Simulation summary

## ZnRh<sub>5</sub>Ti<sub>6</sub> (space group #12)
DFT-r2SCAN results
main component V<sub>zz</sub> of the EFG tensor at Zn: -0.97 ×10²¹ V/m²
Zn quadrupolar asymmetry parameter η<sub>Q</sub>: 0.62
absolute value of eQV_zz/h at the zinc nucleus: 2.85 MHz
highest NQR transition frequency for Zn: 0.802 MHz

## α-PbO2-type SnO2 (space group Pbcn), Al on Sn's site, in the growth that favours it most
r2SCAN with HSE06 band edges results
remark: further charges may be stable
defect formation energy at mid-gap: 1.97 eV

## amorphous AlTaO<sub>4</sub>/1L-WS<sub>2</sub> heterojunction
r2SCAN with hybrid band edges results
remark: a learned potential made the glass; this method failed its lab check
conduction band step from WS<sub>2</sub> to AlTaO<sub>4</sub>: 1.162 eV
valence band step from AlTaO<sub>4</sub> to WS<sub>2</sub>: 3.11 eV

## cobalt phosphoselenide (space group #29), S<sub>P</sub> center, substituted fraction x = 1/8
DFT (LDA) results
calculated largest gap near E<sub>F</sub>: 0.650 eV
calculated electronic gap between occupied and empty levels: 0.000 eV

## Sn<sub>2</sub>CuSr (space group #63), dilute Mn solute
DFT-r2SCAN results
remark: it replaces Cu
solution enthalpy at the solid solubility limit: 0.34 eV
ΔV: 8.4 Å³ per solute atom
magnetic moment of the solute atom: 3.9 μB

## C26H46O4 (space group P-1)
r2SCAN+rVV10 shifted to the HSE06 gap results
long-wavelength index of refraction: 1.63
optical dielectric constant: 2.67
real part of the complex refractive index at 589 nm: 1.66
optical birefringence (λ → ∞): 0.122
Δn(589 nm): 0.138
reciprocal dispersive power: 38

## CuRhHf (space group #63)
DFT-r2SCAN results
unscreened Drude plasma energy: 4.18 eV
smallest principal Drude plasma energy ħω_p: 3.74 eV
lowest plasmon frequency: 11.04 eV
−ε′/ε″ (633 nm): 0.08
total solar absorptance of an opaque surface: 40 %
light transmittance τ<sub>v</sub> of a 10 nm layer: 26 %

## Al<sub>3</sub>Mn<sub>4</sub>Zr<sub>2</sub>C<sub>3</sub> (space group #15)
DFT-r2SCAN results
logarithmic derivative of the magnetic moment with respect to volume: 1.86
modulus of hydrostatic compression: 135 GPa

## Cu<sub>2</sub>SrGeSe<sub>4</sub> (space group #23)
DFT-r2SCAN results
absolute value of eQV_zz/h at the copper nucleus: 40.6 MHz
highest NQR transition frequency for Cu: 20.4 MHz
main component V<sub>zz</sub> of the EFG tensor at Ge: 0.45 ×10²¹ V/m²
Ge quadrupolar asymmetry parameter η<sub>Q</sub>: 0.31
absolute value of eQV_zz/h at the germanium nucleus: 2.12 MHz
highest NQR transition frequency for Ge: 0.350 MHz

## Fe2WO6 (space group Pnnm)
r2SCAN+U shifted to the HSE06 gap results
refractive index along the a axis at 589 nm: 2.37
index of refraction along b at a wavelength of 589 nm: 2.58
refractive index at 589 nm for light polarized along c: 2.48

## PrLiGe (space group #129)
DFT-r2SCAN results
crystallographic density D<sub>x</sub>: 5.47 g/cm³
formation energy with respect to competing phases: 20 meV per atom
density of states at the Fermi level: 0.26 per eV per atom

## CrSc<sub>2</sub>B<sub>6</sub> (space group #55)
DFT-r2SCAN results
remark: metallic, and in good metals electrons carry most of the heat
Pugh's ratio B/G: 0.99
compressional wave velocity: 11.0 km/s
transverse sound velocity: 7.21 km/s
mean sound velocity v<sub>m</sub>: 7.89 km/s
Θ<sub>D</sub>: 1116 K
κ<sub>ph</sub>,min: 3.2 W/m·K

## MoFe2Pt3 (space group P4/mmm)
DFT-r2SCAN results
c<sub>13</sub>: 168.8 GPa
c<sub>33</sub>: 359.3 GPa
c<sub>44</sub>: 123.7 GPa
max. atomic spin moment m<sub>s</sub>: 3.289 μB
ν<sub>VRH</sub>: 0.289
longitudinal wave velocity of the polycrystalline aggregate: 5.081 km/s

## SmKF<sub>4</sub> (space group #62), (001) face, 15.3 Å slab
HSEsol results
surface electron affinity (EA): 2.41 eV

## MnSO<sub>4</sub>·5H<sub>2</sub>O (space group #2)
r2SCAN+U+rVV10 results
stiffness matrix element C<sub>45</sub>: -2.4 GPa
stiffness matrix element C<sub>46</sub>: -2.2 GPa
stiffness matrix element C<sub>56</sub>: -0.9 GPa

## Fr<sub>2</sub>GeSe<sub>4</sub> (space group #12)
r2SCAN+rVV10 results
mean atomic volume: 37.0 Å³ per atom

## HfSrP<sub>2</sub> (space group #166), (10-14) face
DFT-r2SCAN results
vacuum work function: 3.74 eV

## AlFe<sub>8</sub>TaZr<sub>2</sub> (space group #160)
DFT-r2SCAN results
average Bader charge of Zr: 1.43 e
average Bader charge of Ta: 0.70 e
average Bader charge of Fe: -0.53 e
average Bader charge of Al: 0.65 e

## MgCa<sub>2</sub>AsP (space group #36)
DFT-r2SCAN results
formation energy relative to the convex hull: 0.0 meV per atom
cohesive energy: 3.69 eV/atom
crystallographic density D<sub>x</sub>: 2.85 g/cm³

## CrAl<sub>2</sub>Li<sub>3</sub>O<sub>6</sub> (space group #12)
r2SCAN+U results
Λ<sub>50</sub> (r2SCAN+U phonon BTE, 300 K): 29.6 nm
four-phonon contribution to the total scattering rate of heat-carrying phonons at 300 K (BTE, r2SCAN+U): 10.8 %

## V3NiIr2 (space group Cmmm)
DFT-r2SCAN results
unscreened Drude plasma energy: 5.02 eV
smallest principal Drude plasma energy ħω_p: 3.97 eV
lowest plasmon frequency: 12.76 eV
total solar absorptance of an opaque surface: 35 %
light transmittance τ<sub>v</sub> of a 10 nm layer: 10 %
hyperbolic window width: 0.00 eV

## Ni<sub>2</sub>ScSb (space group #194), (10-10) face, 3.6 Å slab
SevenNet-l3i5 (machine-learned potential) results
specific surface energy: 1.72 J/m²

## Ga<sub>2</sub>Ru (space group #70)
DFT-r2SCAN results
stiffness matrix element C<sub>44</sub>: 73.6 GPa
stiffness matrix element C<sub>55</sub>: 123 GPa
stiffness matrix element C<sub>66</sub>: 93.9 GPa

## Al<sub>3</sub>TiHf<sub>4</sub> (space group #69)
DFT-r2SCAN results
crystallographic density D<sub>x</sub>: 9.275 g/cm³
mean nearest-neighbour distance: 2.925 Å
lattice constant a: 6.156 Å
lattice parameter b: 7.929 Å
cell parameter along the c axis: 12.36 Å
Hf-site bond length averaged over the 12 nearest neighbours: 2.993 Å

## SrCa2Ir (space group Cmcm), neutral Ir vacancy, 24-atom cell
DFT (LDA) results
mean density of states in a window of roughly ±0.4 eV centred on E<sub>F</sub>: 0.569 states/eV per atom

## monoclinic hafnium oxide (space group #14), (Nb<sub>Hf</sub> + S<sub>O</sub>) complex
DFT-HSE06 results
remark: Nb_Hf–S_O(+7) may not be converged; S_O(+8) may not be converged; a level of Nb_Hf–S_O may be missing
E<sub>bind</sub> for Fermi level at the host's own trapped hole's level (energy released on pairing): -2.02 eV

## Zn<sub>2</sub>CuRh<sub>3</sub> (space group #65)
DFT-r2SCAN results
mean Bader atomic volume of rhodium: 15.8 Å3
mean Bader atomic volume of copper: 10.5 Å3
mean Bader atomic volume of zinc: 10.4 Å3

## Pd<sub>9</sub>Hf<sub>2</sub>Sc (space group #123)
DFT-r2SCAN results
formation energy per atom: -0.90 eV/atom

## Sr2Tl2Se5 (space group Ima2)
DFT-PBEsol results
mean atomic volume: 30.3 Å³ per atom

## Bi<sub>2</sub>Ti<sub>6</sub>As (space group #189)
DFT-r2SCAN results
C<sub>abs</sub>/V of a small sphere in water (400–700 nm): 16 μm²/μm³
C<sub>abs</sub>/V of a small sphere in water (700–1350 nm): 4.0 μm²/μm³

## SrLaAgZn (space group P4mm)
DFT-r2SCAN results
main component V<sub>zz</sub> of the EFG tensor at Sr: -1.71 ×10²¹ V/m²
Sr quadrupolar asymmetry parameter η<sub>Q</sub>: 0.00
absolute value of eQV_zz/h at the strontium nucleus: 12.6 MHz
highest NQR transition frequency for Sr: 2.10 MHz
main component V<sub>zz</sub> of the EFG tensor at La: 1.47 ×10²¹ V/m²
La quadrupolar asymmetry parameter η<sub>Q</sub>: 0.00

## Ir<sub>2</sub>Mg<sub>5</sub>Sr (space group #71)
DFT-r2SCAN results
N(E<sub>F</sub>) including spin-orbit coupling: 0.38 per eV per atom